r2SCAN meta-GGA predicts that HfTi₃N₄ (space group Pm-3m, cubic) has a reflectivity for light of wavelength 450 nm of 20 %, a reflectivity for light of wavelength 550 nm of 75 %, a reflectivity for light of wavelength 633 nm of 88 % and a reflectivity for light of wavelength 650 nm of 89 %.

r²SCAN+rVV10 gives Y₄AuBiSe₂ (space group P2/m, monoclinic) a reflectivity for light of wavelength 450 nm of 34 %, a reflectivity for light of wavelength 550 nm of 32 %, a reflectivity for light of wavelength 633 nm of 31 % and a reflectivity for light of wavelength 650 nm of 32 %.

r2SCAN meta-GGA gives Ti2NbFe3 (space group P4/mmm) a reflectivity for light of wavelength 450 nm of 49 %, a reflectivity for light of wavelength 550 nm of 50 %, a reflectivity for light of wavelength 633 nm of 52 % and a reflectivity for light of wavelength 650 nm of 53 %.

r2SCAN meta-GGA predicts that Sc₂ZrNi₄Ge₄ (space group Immm, orthorhombic) has a reflectivity for light of wavelength 450 nm of 46 %, a reflectivity for light of wavelength 550 nm of 51 %, a reflectivity for light of wavelength 633 nm of 49 % and a reflectivity for light of wavelength 650 nm of 49 %.

r2SCAN meta-GGA gives Sc₃Mg₂Pd₄ (space group P-3m1, trigonal) a reflectivity for light of wavelength 450 nm of 41 %, a reflectivity for light of wavelength 550 nm of 43 %, a reflectivity for light of wavelength 633 nm of 55 % and a reflectivity for light of wavelength 650 nm of 57 %.

r2SCAN meta-GGA gives HfTi₂ZnN (space group P4/mmm, tetragonal) a reflectivity for light of wavelength 450 nm of 54 %, a reflectivity for light of wavelength 550 nm of 51 %, a reflectivity for light of wavelength 633 nm of 51 % and a reflectivity for light of wavelength 650 nm of 51 %.

r2SCAN meta-GGA gives Ca3Ni2Ge4 (space group C2/m) a reflectivity for light of wavelength 450 nm of 40 %, a reflectivity for light of wavelength 550 nm of 44 %, a reflectivity for light of wavelength 633 nm of 47 % and a reflectivity for light of wavelength 650 nm of 48 %.

r2SCAN meta-GGA predicts that MgZn3 (space group Pmmn) has a reflectivity for light of wavelength 450 nm of 79 %, a reflectivity for light of wavelength 550 nm of 79 %, a reflectivity for light of wavelength 633 nm of 76 % and a reflectivity for light of wavelength 650 nm of 75 %.

r2SCAN meta-GGA gives NiGeAs (space group Pmn21) a reflectivity for light of wavelength 450 nm of 57 %, a reflectivity for light of wavelength 550 nm of 55 %, a reflectivity for light of wavelength 633 nm of 56 % and a reflectivity for light of wavelength 650 nm of 56 %.

r2SCAN meta-GGA gives Sr₂PtAuP₂ (space group P-6m2, hexagonal) a reflectivity for light of wavelength 450 nm of 33 %, a reflectivity for light of wavelength 550 nm of 41 %, a reflectivity for light of wavelength 633 nm of 34 % and a reflectivity for light of wavelength 650 nm of 32 %.

r2SCAN meta-GGA predicts that C15 Laves phase CeRh₂ has a reflectivity for light of wavelength 450 nm of 58 %, a reflectivity for light of wavelength 550 nm of 61 %, a reflectivity for light of wavelength 633 nm of 64 % and a reflectivity for light of wavelength 650 nm of 64 %.

r2SCAN meta-GGA predicts that Pt₇Cu₃ (space group C2/m, monoclinic) has a reflectivity for light of wavelength 450 nm of 66 %, a reflectivity for light of wavelength 550 nm of 72 %, a reflectivity for light of wavelength 633 nm of 74 % and a reflectivity for light of wavelength 650 nm of 74 %.

r2SCAN meta-GGA gives Cu2GaAl (space group Pmmn) a reflectivity for light of wavelength 450 nm of 74 %, a reflectivity for light of wavelength 550 nm of 72 %, a reflectivity for light of wavelength 633 nm of 69 % and a reflectivity for light of wavelength 650 nm of 69 %.

r2SCAN meta-GGA gives Y₂Pd₂Pb (space group P4/mbm, tetragonal) a reflectivity for light of wavelength 450 nm of 52 %, a reflectivity for light of wavelength 550 nm of 49 %, a reflectivity for light of wavelength 633 nm of 50 % and a reflectivity for light of wavelength 650 nm of 50 %.

r2SCAN meta-GGA gives Ba₂Pd₆PtSi (space group C2/m, monoclinic) a reflectivity for light of wavelength 450 nm of 52 %, a reflectivity for light of wavelength 550 nm of 53 %, a reflectivity for light of wavelength 633 nm of 52 % and a reflectivity for light of wavelength 650 nm of 52 %.

r2SCAN meta-GGA predicts that Y₃CuAu₃ (space group Imm2, orthorhombic) has a reflectivity for light of wavelength 450 nm of 43 %, a reflectivity for light of wavelength 550 nm of 67 %, a reflectivity for light of wavelength 633 nm of 66 % and a reflectivity for light of wavelength 650 nm of 66 %.

r2SCAN meta-GGA predicts that CaV2Ru3 (space group P4/mmm) has a reflectivity for light of wavelength 450 nm of 63 %, a reflectivity for light of wavelength 550 nm of 63 %, a reflectivity for light of wavelength 633 nm of 61 % and a reflectivity for light of wavelength 650 nm of 61 %.

r2SCAN meta-GGA gives Ir₂GaAl (space group Fm-3m, cubic) a reflectivity for light of wavelength 450 nm of 41 %, a reflectivity for light of wavelength 550 nm of 43 %, a reflectivity for light of wavelength 633 nm of 47 % and a reflectivity for light of wavelength 650 nm of 47 %.

r2SCAN meta-GGA gives Ca₂Ir₂Sn₂B (space group C2/m, monoclinic) a reflectivity for light of wavelength 450 nm of 47 %, a reflectivity for light of wavelength 550 nm of 41 %, a reflectivity for light of wavelength 633 nm of 45 % and a reflectivity for light of wavelength 650 nm of 44 %.

r2SCAN meta-GGA gives Pd₂CuAu (space group R3m, rhombohedral) a reflectivity for light of wavelength 450 nm of 59 %, a reflectivity for light of wavelength 550 nm of 64 %, a reflectivity for light of wavelength 633 nm of 66 % and a reflectivity for light of wavelength 650 nm of 67 %.

r2SCAN meta-GGA gives Sc₃C₂ (space group R-3c, rhombohedral) a reflectivity for light of wavelength 450 nm of 35 %, a reflectivity for light of wavelength 550 nm of 39 %, a reflectivity for light of wavelength 633 nm of 42 % and a reflectivity for light of wavelength 650 nm of 43 %.

r2SCAN meta-GGA gives Zr6FeGe2 (space group P-62m) a reflectivity for light of wavelength 450 nm of 48 %, a reflectivity for light of wavelength 550 nm of 52 %, a reflectivity for light of wavelength 633 nm of 54 % and a reflectivity for light of wavelength 650 nm of 55 %.

r2SCAN meta-GGA predicts that D023 Cu₃Zn has a reflectivity for light of wavelength 450 nm of 51 %, a reflectivity for light of wavelength 550 nm of 78 %, a reflectivity for light of wavelength 633 nm of 91 % and a reflectivity for light of wavelength 650 nm of 93 %.

r2SCAN meta-GGA gives Sr3InGaSi2 (space group Imm2) a reflectivity for light of wavelength 450 nm of 45 %, a reflectivity for light of wavelength 550 nm of 44 %, a reflectivity for light of wavelength 633 nm of 38 % and a reflectivity for light of wavelength 650 nm of 38 %.